DFT results

Ti$_2$Ir$_3$Pt$_3$ in Pmmm, orthorhombic | r2SCAN | average atomic basin volume of titanium from Bader analysis: 8.5 Å³ | average atomic basin volume of iridium from Bader analysis: 16.6 Å³ | average atomic basin volume of platinum from Bader analysis: 16.7 Å³
Tl$_4$V$_2$O$_7$ in P$\bar{3}$m1, trigonal | GW (G0W0@r2SCAN) | computed E$_g$^dir: 4.14 eV | VBM quasiparticle weight Z: 0.79 | quasiparticle weight at the conduction band minimum: 0.81 | bandgap calculated with spin–orbit coupling (SOC): 3.89 eV | computed spin-orbit-corrected direct band-gap energy: 3.93 eV
CsIn$_3$ in I$\bar{4}$m2, tetragonal, absolute temperature 300 K | r2SCAN | phonon frequency below which 50% of the heat is carried for a grain size of 100 nm: 24 cm⁻¹ | phonon frequency below which 90% of the heat is carried for a grain size of 100 nm: 72 cm⁻¹
Fe$_6$Co$_2$PtNi in P4mm, tetragonal, Mn replacing Fe ($\mathrm{Mn_{Fe}}$) (next to 4 Fe and 4 Ni), Mn doping level: 8.33% | PBEsol | density of states within about 0.4 eV of the Fermi energy: 0.936 states/eV per atom | spin polarisation in the vicinity of the Fermi level: -29.61 % | total spin magnetic moment of the cell: 40.4 μB | largest local spin magnetic moment μ$_{spin}$: 2.917 μB
K3Sc2InO6 in C2/m | HSE06 | computed band gap: 5.17 eV
BaCaOSe in P6$_3$mc, hexagonal, keeping the BaCaOS lattice | LDA | computed band gap: 3.10 eV
zinc-blende InP in F$\bar{4}$3m, cubic, Ti interstitial ($\mathrm{Ti_{i}}$) | r2SCAN+rVV10 with HSE06 band edges (remark: further charges may be stable) | E(3+/2+) - E$_{VBM}$: 0.51 eV | E$_{CBM}$ - E(3+/2+): 0.91 eV | E(2+/1+) - E$_{VBM}$: 1.19 eV | E$_{CBM}$ - E(2+/1+): 0.23 eV
La2ScMgO in P4/mmm | r2SCAN | atomic volume: 24.4 Å3/atom
Zn$_4$O$_3$S (001) surface in I$\bar{4}$2m, tetragonal, terminated by half a layer of Zn, with OS beneath, from the bulk band edges | HSE06 | surface electron affinity χ: 3.93 eV
CeRuPO in P4/nmm, tetragonal | r2SCAN | ⟨ε$_2$^inter⟩ (800–2500 nm): 17
Ag3Cd2RuO6 in C2/m | r2SCAN | Weiss temperature: -173 K
YMnAl in Imma, orthorhombic | r2SCAN | interband part of Im ε(ω) at a photon energy of 0.5 eV: 50 | interband part of Im ε(ω) at a photon energy of 0.75 eV: 35 | interband part of Im ε(ω) at a photon energy of 1 eV: 31 | interband part of Im ε(ω) at a photon energy of 1.25 eV: 26 | interband part of Im ε(ω) at a photon energy of 1.5 eV: 24 | interband part of Im ε(ω) at a photon energy of 2 eV: 16